DFT results

## Sr2Hf7O16 in R-3
r2SCAN, harmonic results
highest lattice vibrational frequency from the r2SCAN meta-GGA: 789 cm⁻¹
r2SCAN frequency of the softest cell-doubling mode (imaginary shown as negative): 55 cm⁻¹
ω_upper/ω_lower of the lowest phonon gap (r2SCAN, 1 if none): 1.05
r2SCAN harmonic volumetric specific heat at 298 K: 2.566 MJ/(m³·K)

## Mn4N3 in I4/mmm
r2SCAN, harmonic results
highest lattice vibrational frequency from the r2SCAN meta-GGA: 622 cm⁻¹
r2SCAN frequency of the softest cell-doubling mode (imaginary shown as negative): 122 cm⁻¹
ω_upper/ω_lower of the lowest phonon gap (r2SCAN, 1 if none): 1.09
r2SCAN harmonic volumetric specific heat at 298 K: 3.34 MJ/(m³·K)